Calculated properties

- K3La3HfTe8 (R-3m): r²SCAN+rVV10 ΔHf -1.55 eV/atom
- NaRaIrH6 (F-43m): r2SCAN electron effective mass 0.71 m_e
- AuGeP (C2), (100) surface, ending in P over Ge: r2SCAN vacuum work function 5.06 eV
- Na2ZnSiS2Se2 (Fmm2), +1.2% biaxial strain in the (010) plane: r2SCAN (remark: without LO-TO splitting) top zone-centre optical mode 480 cm^-1
- Ag4CdSi2S7 (Cc), holes: HSE06 + spin-orbit coupling thermopower at 600 K for a doping level of 1e+18 cm⁻³ 632 μV K⁻¹, thermopower at 600 K for a doping level of 1e+19 cm⁻³ 434 μV K⁻¹, thermopower at 600 K for a doping level of 1e+20 cm⁻³ 236 μV K⁻¹, thermopower at 600 K for a doping level of 1e+21 cm⁻³ 52 μV K⁻¹
- Hf2NiPd3 (P4mm): r2SCAN main component Vzz of the EFG tensor at Ni -5.66 ×10²¹ V/m², Ni-site field-gradient asymmetry parameter 0.00, magnitude of the Ni quadrupole coupling constant 22.2 MHz, highest nuclear quadrupole resonance frequency of nickel 11.1 MHz
- a-Ti0.39Al0.32Zr0.29O1.84: r²SCAN with HSE06's shift (remark: a learned potential made the glass) theoretical band gap energy by the Tauc method 4.241 eV, refractive index (633 nm) 2.134
- ReO3 on β-Ga2O3(100): r2SCAN interface energy E_int 1.22 J/m^2